{"formula": "PtRuSc2", "sg": "P4/mmm", "xc": "vdW-DF3-opt1", "atomic volume [Å^3/atom]": 16.6}
{"formula": "CuInSiTe4", "sg": "I-4", "xc": "r2SCAN+rVV10", "atomic volume [Å^3/atom]": 30.9}